First-principles data

According to r²SCAN+rVV10, Rb₆H₂I₃Br (C2/m) has a mean Bader basin volume (Rb) of 31.6 Å³, a mean Bader basin volume (H) of 27.4 Å³, a mean Bader basin volume (I) of 60.7 Å³ and a mean Bader basin volume (Br) of 47.7 Å³.
According to r²SCAN, LiSi₂As₃ (Cc) has a mean Bader basin volume (Li) of 3.5 Å³, a mean Bader basin volume (Si) of 14.2 Å³ and a mean Bader basin volume (As) of 32.1 Å³.
At the r²SCAN level, CuRh₁₄Fe (Amm2) shows a mean Bader basin volume (Fe) of 10.1 Å³, a mean Bader basin volume (Rh) of 14.0 Å³ and a mean Bader basin volume (Cu) of 10.8 Å³.
At the r²SCAN level, CuPtZr₄ (P4/mmm) shows a mean Bader basin volume (Zr) of 17.7 Å³, a mean Bader basin volume (Pt) of 24.9 Å³ and a mean Bader basin volume (Cu) of 20.1 Å³.
At the r²SCAN level, ZnNa₂SiO₄ (Pc) shows a mean Bader basin volume (Na) of 8.7 Å³, a mean Bader basin volume (Zn) of 11.1 Å³, a mean Bader basin volume (Si) of 2.9 Å³ and a mean Bader basin volume (O) of 17.1 Å³.
According to r²SCAN, TaLaN₃ (C2/m) has a mean Bader basin volume (La) of 20.6 Å³, a mean Bader basin volume (Ta) of 12.2 Å³ and a mean Bader basin volume (N) of 15.8 Å³.
According to r²SCAN, In₂TlMg₃La₃ (P6̄2m) has a mean Bader basin volume (La) of 26.9 Å³, a mean Bader basin volume (Mg) of 10.9 Å³, a mean Bader basin volume (Tl) of 53.1 Å³ and a mean Bader basin volume (In) of 45.9 Å³.
According to r²SCAN, Ta₁₂P₇ (P6̄) has a mean Bader basin volume (Ta) of 14.5 Å³ and a mean Bader basin volume (P) of 17.2 Å³.
At the r²SCAN+U level, VTaMg₂O₆ (R3) shows a mean Bader basin volume (Mg) of 4.7 Å³, a mean Bader basin volume (Ta) of 9.0 Å³, a mean Bader basin volume (V) of 8.0 Å³ and a mean Bader basin volume (O) of 13.2 Å³.
According to r²SCAN+rVV10, NbClF₈ (Pcca) has a mean Bader basin volume (Nb) of 8.6 Å³, a mean Bader basin volume (Cl) of 13.7 Å³ and a mean Bader basin volume (F) of 15.1 Å³.
At the r²SCAN level, Ag₁₄CuPd (Amm2) shows a mean Bader basin volume (Pd) of 17.7 Å³, a mean Bader basin volume (Cu) of 13.6 Å³ and a mean Bader basin volume (Ag) of 17.0 Å³.
According to r²SCAN, ZnPdSrSb₂ (P4/nmm) has a mean Bader basin volume (Sr) of 20.2 Å³, a mean Bader basin volume (Pd) of 23.1 Å³, a mean Bader basin volume (Zn) of 18.2 Å³ and a mean Bader basin volume (Sb) of 29.8 Å³.